At the HSE06 level, YbPd2Pt (P4/mmm) shows a volume of the conventional unit cell of 69.15 Å³, a number of formula units Z of 1 and a volume per atom of 17.29 Å³.
According to PET-MAD-S 1.6 (machine-learned potential), cubic K<sub>2</sub>O<sub>6</sub>WZr (Fm-3m) has a unit cell volume of 523.3 Å³ and a number of atoms in the cell of 40.
At the PBEsol level, Cu2PtNiAl4 (Pmmm) shows a cell volume V (Z = 1) of 103.8 Å³ and a volume per atom of 12.97 Å³.
According to MACE-MPA-0+D3(BJ) (machine-learned potential), rhombohedral AlCdGa<sub>3</sub>MgO<sub>8</sub> (R3m) has a unit cell volume (hexagonal axes) of 456.4 Å³ and a number of formula units Z of 3.
According to rVV10, monoclinic indium monotelluride (C2/m) has a volume of the unit cell of 298.8 Å³ and a number of formula units Z of 4.
At the HSE06 level, orthorhombic Ba<sub>2</sub>Bi<sub>2</sub>Ca<sub>2</sub>S (Fmmm) shows a unit cell volume (Z = 4) of 1021 Å³.
At the MACE-MPA-0 (machine-learned potential) level, scheelite-type PbWO4 (I41/a) shows a unit-cell volume (24 atoms) of 381.2 Å³.
According to r2SCAN, tetragonal O<sub>7</sub>Sn<sub>4</sub> (P4<sub>2</sub>/m) has a unit cell volume (44 atoms) of 588.3 Å³.
At the r2SCAN level, trigonal N<sub>3</sub>SrZr<sub>2</sub> (P-3m1) shows a unit cell volume (Z = 1) of 81.78 Å³.
According to r2SCAN, orthorhombic Mg<sub>7</sub>Y<sub>2</sub> (Cmcm) has a cell volume of 895.3 Å³ and a number of formula units Z of 4.
According to r2SCAN+U, TiGeMoO6 (Pmn21) has a cell volume V of 748.1 Å³ and a number of formula units Z of 8.
At the r2SCAN0 level, huanzalaite (magnesium tungstate) shows a cell volume V (Z = 2) of 128.6 Å³.
According to MACE-MPA-0 (machine-learned potential), Zr3NbMn4 (Pmmm) has a unit cell volume of 127.6 Å³, a number of atoms in the cell of 8 and a volume per atom of 15.95 Å³.
At the r2SCAN level, rhombohedral BeSe<sub>2</sub>Zn (R-3m) shows a cell volume V (hexagonal axes, 12 atoms) of 201.7 Å³.
At the r2SCAN level, cubic iron(II) molybdate (F-43m) shows a volume of the conventional unit cell (Z = 4) of 609.4 Å³ and a volume per atom of 25.39 Å³.
According to r2SCAN, rhombohedral Cu<sub>2</sub>O<sub>3</sub>Ru (R-3m) has a conventional cell volume (hexagonal axes) of 193.7 Å³, a number of formula units Z of 3 and a volume per atom of 10.76 Å³.
According to PBEsol, NaCl-type yttrium antimonide has a unit cell volume (8 atoms) of 228.8 Å³.
According to PBE, IrInP (F-43m) has a volume of the conventional unit cell (12 atoms) of 227.5 Å³.
At the r2SCAN level, Ti5Al2CN2 (R3m) shows a unit-cell volume (hexagonal axes) of 377.4 Å³ and a number of formula units Z of 3.
According to r2SCAN, Ca3NiMnO6 (R-3c) (remark: not the ground state) has a conventional cell volume (hexagonal axes, 66 atoms) of 757.8 Å³ and a volume per atom of 11.48 Å³.
According to r2SCAN, tetragonal Au<sub>4</sub>BaIn<sub>4</sub> (P4<sub>2</sub>/nmc) has a conventional cell volume of 443.2 Å³ and a number of formula units Z of 2.
According to r2SCAN+rVV10, tetragonal Ba<sub>2</sub>CoLiN (P4/mmm) has a unit cell volume (5 atoms) of 119.5 Å³.
According to r2SCAN+U, orthorhombic CrF<sub>7</sub>Mg (Imma) has a volume of the unit cell (Z = 4) of 494.3 Å³.
At the LDA level, Tl (Im-3m) shows a unit cell volume of 54.03 Å³ and a number of atoms in the cell of 2.
According to MACE-MPA-0 (machine-learned potential), tetragonal AuK<sub>2</sub>ORb (P4/mmm) has a volume of the unit cell of 154.7 Å³ and a number of formula units Z of 1.
According to HSE06, orthorhombic potassium peroxide (Cmce) has a cell volume (16 atoms) of 307.3 Å³ and a volume per atom of 19.21 Å³.
At the HSE06 level, CdPb2S3 (Immm) shows a unit cell volume (12 atoms) of 293.9 Å³.
According to LDA, MnCu4Zn5 (P4/mmm) has a unit cell volume of 118.4 Å³, a number of formula units Z of 1 and a volume per atom of 11.84 Å³.
According to HSE06, orthorhombic Cu<sub>3</sub>Ni<sub>2</sub> (Immm) (remark: doubtful) has a volume of the unit cell of 118.1 Å³ and a number of atoms in the cell of 10.
According to HSE06, orthorhombic Ga<sub>2</sub>InP<sub>2</sub>Sb (Imm2) has a unit cell volume (Z = 2) of 297.0 Å³.
At the rev-vdW-DF2 level, CdSnCl4 (C2/m) shows a unit cell volume of 325.2 Å³, a number of atoms in the cell of 12 and a volume per atom of 27.10 Å³.
At the r2SCAN level, Hf2Sn4Ta2O13 (P1) shows a conventional cell volume (Z = 1) of 308.1 Å³.